Calculated properties

ZrSn2S3Se3 (space group P3m1), on the lattice of ZrPt2S3Se3
functional: rVV10
lowest zone-center optical phonon frequency (negative if imaginary): 39.56 cm⁻¹

sodium lithium thallium iodide Na<sub>2</sub>LiTlI<sub>4</sub> (space group Cmmm)
functional: PBEsol
lowest zone-center optical phonon frequency (negative if imaginary): 31.41 cm⁻¹
relative permittivity ε<sub>r</sub> (electronic contribution, averaged over directions): 4.435
direction-averaged n(0): 2.106

coesite (SiO<sub>2</sub>), under biaxial strain of +1% in the (010) plane
functional: PBEsol
lowest zone-center optical phonon frequency (negative if imaginary): 70.68 cm⁻¹
relative permittivity ε<sub>r</sub> (electronic contribution, averaged over directions): 2.669
direction-averaged n(0): 1.634
experiment: unstrained SiO2 (coesite, C2/c): refractive index 1.59 (mean of principal indices); unstrained SiO2 (α-quartz, P3121): electronic permittivity 2.4

Sc<sub>2</sub>Te<sub>2</sub>O<sub>6</sub>ClF (space group Pm)
functional: r2SCAN
lowest zone-center optical phonon frequency (negative if imaginary): 50.75 cm⁻¹
relative permittivity ε<sub>r</sub> (electronic contribution, averaged over directions): 3.442
direction-averaged n(0): 1.855

In5As4Sb (space group R3m)
functional: PBEsol
lowest zone-center optical phonon frequency (negative if imaginary): 26.92 cm⁻¹

silver tin lead bromide Ag<sub>2</sub>SnPbBr<sub>6</sub> (space group Cm), under biaxial strain of +1% in the (001) plane
functional: r2SCAN
lowest zone-center optical phonon frequency (negative if imaginary): 14.91 cm⁻¹
relative permittivity ε<sub>r</sub> (electronic contribution, averaged over directions): 3.965
direction-averaged n(0): 1.991

Fe2Co9Pd (space group P3m1)
functional: MACE-MPA-0 (machine-learned potential)
lowest zone-center optical phonon frequency (negative if imaginary): 29.53 cm⁻¹

CoNi<sub>3</sub>Cu<sub>2</sub> intermetallic (space group P2/m)
functional: r2SCAN
lowest zone-center optical phonon frequency (negative if imaginary): 111.8 cm⁻¹